Calculated properties

| formula | symmetry | case | functional | result |
|---|---|---|---|---|
| Sr2Sb2O2S3 | C2/m | (001) surface, ending in half a plane of S over Sb | DFT (r2SCAN) | outward displacement of the outermost S atoms relative to the slab centre -0.05 Å |
| C9H9ClCuN5 | P-1 | (011) surface, ending in H over half a plane of H and C | r2SCAN+rVV10 | outward displacement of the outermost H atoms relative to the slab centre -0.01 Å |
| monoclinic AgSbAsO₆ (112̄) surface | C2/c | top layer O, then O and O | DFT (r2SCAN) | outward displacement of the outermost O atoms relative to the slab centre -0.02 Å |
| orthorhombic AgCuNi₂F₈ (001) surface | Cmmm | top layer a half-occupied layer of AgF₂, then Ni | DFT (r2SCAN) | outward displacement of the outermost F atoms relative to the slab centre -0.23 Å; outward displacement of the outermost Ag atoms relative to the slab centre 0.08 Å |
| tetragonal PrAsSe (100) surface | P4/nmm | top layer a half-occupied layer of PrAsSe, then PrAsSe | DFT (r2SCAN) | outward displacement of the outermost Pr atoms relative to the slab centre -0.18 Å; outward displacement of the outermost As atoms relative to the slab centre -0.31 Å; outward displacement of the outermost Se atoms relative to the slab centre 0.22 Å |
| orthorhombic Sr₃In₂P₄ (100) surface | Pnnm | top layer a half-occupied layer of Sr, then In | r2SCAN+rVV10 | outward displacement of the outermost Sr atoms relative to the slab centre -0.21 Å |
| orthorhombic BaAu (001) surface | Pnma | top layer BaAu, then BaAu | DFT (r2SCAN) | outward displacement of the outermost Ba atoms relative to the slab centre 0.00 Å; outward displacement of the outermost Au atoms relative to the slab centre -0.28 Å |
| CsCl-type TiRu (111) surface | - | top layer a half-occupied layer of Ru, then Ti | DFT (r2SCAN) | outward displacement of the outermost Ru atoms relative to the slab centre -0.34 Å |
| hexagonal ScCrC₂ (0001) surface | P6₃/mmc | top layer a half-occupied layer of Sc, then C | DFT (r2SCAN) | outward displacement of the outermost Sc atoms relative to the slab centre 0.00 Å |
| Sc2CuAu3 | P4mm | (100) surface, ending in half a plane of ScAu2 over ScCuAu | DFT (r2SCAN) | outward displacement of the outermost Sc atoms relative to the slab centre -0.14 Å |
| BaTeS3 | Pnma | (001) surface, ending in S over Ba | r2SCAN+rVV10 | outward displacement of the outermost S atoms relative to the slab centre 0.04 Å |
| NiAs-type ScTe | P63/mmc | (0001) surface, ending in half a plane of Te over Sc | r2SCAN+rVV10 | outward displacement of the outermost Te atoms relative to the slab centre -0.06 Å |
| YMgAu4 | C2/m | (11-2) surface, ending in YMgAu4 over YMgAu4 | DFT (r2SCAN) | outward displacement of the outermost Au atoms relative to the slab centre -0.04 Å; outward displacement of the outermost Y atoms relative to the slab centre 0.04 Å; outward displacement of the outermost Mg atoms relative to the slab centre -0.06 Å |
| rhombohedral Ba₃(AsO₄)₂ (101̄1) surface | R3̄m | top layer a half-occupied layer of Ba, then Ba and O | DFT (r2SCAN) | outward displacement of the outermost Ba atoms relative to the slab centre -0.47 Å |
| trigonal Ba₃CaBi₂O₉ (0001) surface | P3̄m1 | top layer a half-occupied layer of Ca, then Ba | DFT (r2SCAN) | outward displacement of the outermost Ca atoms relative to the slab centre -0.24 Å |
| cubic Li₂PtSb (110) surface | F4̄3m | top layer Li₂PtSb, then Li₂PtSb | DFT (r2SCAN) | outward displacement of the outermost Pt atoms relative to the slab centre -0.36 Å; outward displacement of the outermost Sb atoms relative to the slab centre 0.22 Å |
| pyrite-type GeN₂ (100) surface | - | top layer N, then Ge | DFT (r2SCAN) | outward displacement of the outermost N atoms relative to the slab centre 0.05 Å |
| chondrodite Mg₅Si₂O₈F₂ (102̄) surface | - | top layer F, then Mg | DFT (r2SCAN) | outward displacement of the outermost F atoms relative to the slab centre 0.04 Å |
| tetragonal Mn₂Ga₅ (110) surface | P4/mbm | top layer MnGa₂, then 2 Ga | DFT (r2SCAN) | outward displacement of the outermost Mn atoms relative to the slab centre -0.08 Å; outward displacement of the outermost Ga atoms relative to the slab centre 0.32 Å |
| alpha-La₂S₃ (201) surface | - | top layer a half-occupied layer of S, then S (out of LaS), a half-occupied layer of La, La (out of LaS), a half-occupied layer of S and S | r2SCAN+rVV10 | outward displacement of the outermost S atoms relative to the slab centre 0.20 Å |
| Sr2Cu(BO3)2 | P21/c | (001) surface, ending in half a plane of Cu over O | DFT (r2SCAN) | outward displacement of the outermost Cu atoms relative to the slab centre -0.58 Å |
| ZrGeSb | P4/nmm | (001) surface, ending in Sb over Zr | DFT (r2SCAN) | outward displacement of the outermost Sb atoms relative to the slab centre -0.11 Å |
| hexagonal ErZnTl (112̄4) surface | P6₃/mmc | top layer ErZnTl, then ErZnTl | DFT (r2SCAN) | outward displacement of the outermost Zn atoms relative to the slab centre -0.29 Å; outward displacement of the outermost Tl atoms relative to the slab centre 0.00 Å; outward displacement of the outermost Er atoms relative to the slab centre -0.15 Å |
| MgCu2 | Fd-3m | (100) surface, ending in half a plane of Cu over Mg | DFT (r2SCAN) | outward displacement of the outermost Cu atoms relative to the slab centre -0.18 Å |
| KCuNpS3 | Cmcm | (010) surface, ending in K over 2 S | DFT (r2SCAN) | outward displacement of the outermost K atoms relative to the slab centre -0.41 Å |
| cubic BaSrMnWO₆ (110) surface | F4̄3m | top layer 2 O, then BaSrMnWO₂ | r2SCAN+U | outward displacement of the outermost O atoms relative to the slab centre -0.15 Å |
| AgMg2GaTe4 | I-42m | (101) surface, ending in half a plane of Ag over Te | r2SCAN+rVV10 | outward displacement of the outermost Ag atoms relative to the slab centre -1.13 Å |
| tetragonal Hf₂Co₂Ir₂GaAl (001) surface | P4̄m2 | top layer a half-occupied layer of HfGa, then CoIr | DFT (r2SCAN) | outward displacement of the outermost Hf atoms relative to the slab centre -0.20 Å; outward displacement of the outermost Ga atoms relative to the slab centre -0.19 Å |
| tetragonal Er₂Pd₂In (110) surface | P4/mbm | top layer a half-occupied layer of In, then Er | DFT (r2SCAN) | outward displacement of the outermost In atoms relative to the slab centre -0.14 Å |
| CaTi4(PO4)6 | R-3 | (10-14) surface, ending in O over Ti2O3, O and PO | DFT (r2SCAN) | outward displacement of the outermost O atoms relative to the slab centre 0.00 Å |
| YCrO3 | Pnma | (001) surface, ending in 2 O over O | r2SCAN+U | outward displacement of the outermost O atoms relative to the slab centre -0.19 Å |
| cubic Cr₃Rh (110) surface | Pm3̄n | top layer a half-occupied layer of Rh, then Cr | DFT (r2SCAN) | outward displacement of the outermost Rh atoms relative to the slab centre -0.13 Å |